Computed values

[HSE06] tetragonal Fe₄Ir₂GaSi [P-4m2]: unit-cell volume = 104.6 Å³, number of atoms in the cell = 8, volume per atom = 13.07 Å³
[GFN1-xTB (tight binding)] Ga5BP6 [Cm]: cell volume V (Z = 2) = 493.9 Å³
[WC] CsCu2P [I41/amd]: unit-cell volume (16 atoms) = 463.1 Å³
[r2SCAN] gamma-MoC [P-6m2]: unit cell volume = 20.70 Å³, number of formula units Z = 1, volume per atom = 10.35 Å³